Compound; Space group; System; Method; Result
trigonal AsSeCl; P3m1; +3% biaxial strain in (0001), no Poisson relaxation; HSE06+D3; "computed minimum direct energy gap 1.808 eV; energy difference ΔE with respect to the unstrained lattice 14.21 meV atom⁻¹; direction-averaged in-plane stress σip (positive for tension) 2.976 GPa"
cubic KSrHfNbO₆; F4̄3m; -; SCAN; computed minimum direct energy gap 2.923 eV
tetragonal zircon bismuth orthovanadate; I4₁/amd; ε = +2.25% along [001], all other strain components zero; HSEsol; computed minimum direct energy gap 3.862 eV
monoclinic Ag₄Fe₂Sn₂Se₇S; Pm; at p = 2 GPa; HSE06; "computed minimum direct energy gap 1.216 eV; highest spin magnetic moment among all atomic sites 3.487 μB"